Calculated properties

According to r²SCAN+U, BaLa4Cu4FeO13 in No. 83 has a vib. entropy (50 K) of 44 J/(mol K), a vib. entropy (100 K) of 156 J/(mol K), a vib. entropy (200 K) of 382 J/(mol K), a vib. entropy (298 K) of 561 J/(mol K), a vib. entropy (600 K) of 927 J/(mol K) and a vib. entropy (1000 K) of 1210 J/(mol K). At the r²SCAN level, LaPtSiN in No. 129 shows a convex hull distance ΔE_hull of 20 meV/atom, an atomisation energy per atom of 6.13 eV atom⁻¹, a density of states at the Fermi energy of 0.37 per eV per atom, a γ_bare of 3.48 mJ/(mol K²), a density ρ of 9.32 g/cm^3 and an energy of formation including the spin-orbit interaction of -1.358 eV atom⁻¹. At the r²SCAN level, Y5NiGa2 in No. 55 shows a convex hull distance ΔE_hull of 46 meV/atom, an atomisation energy per atom of 4.33 eV atom⁻¹, a density of states at the Fermi energy of 0.78 per eV per atom, a γ_bare of 14.72 mJ/(mol K²) and a density ρ of 5.37 g/cm^3. According to r²SCAN, Ni3Al with Sn substituted for 2 of the 5 Al atoms has a (V_compound − V_elements)/V_elements of -10.82 %, a ΔHf of -0.3044 eV/atom and a formation energy relative to competing phases of 0.0167 eV/atom.